Simulation summary

When Tl2CeCu2S4 in C2/m is calculated with r²SCAN, the density of states effective mass for electrons is 25 m0, the effective density of states in the conduction band at 300 K is 3.2e+21 per cm³, the CB1–CB2 separation is 0.00 eV, the mh is 2.0 m0, the density-of-states mass md* for holes is 4.6 m0 and the VB effective density of states at 300 K is 2.5e+20 per cm³.
We ran r²SCAN+rVV10 on BaSrNBr in R3m and found that its density of states effective mass for electrons is 1.6 m0, its effective density of states in the conduction band at 300 K is 5e+19 per cm³, its CB1–CB2 separation is 1.63 eV, its mh is 10 m0, its density-of-states mass md* for holes is 27 m0 and its VB effective density of states at 300 K is 3.5e+21 per cm³.